{"formula": "Sr3(BO3)2", "sg": "R-3c", "xc": "r²SCAN", "vib. free energy (50 K) [meV atom⁻¹]": 83, "vib. free energy (100 K) [meV atom⁻¹]": 81, "vib. free energy (200 K) [meV atom⁻¹]": 71, "vib. free energy (298 K) [meV atom⁻¹]": 53, "vib. free energy (600 K) [meV atom⁻¹]": -33, "vib. free energy (1000 K) [meV atom⁻¹]": -200}
{"formula": "La3 P2", "sg": "#166", "case": "neutral P-site vacancy (VP), supercell of 35 atoms", "xc": "r²SCAN", "density of states within about 0.4 eV of the Fermi energy [states/eV per atom]": 0.976}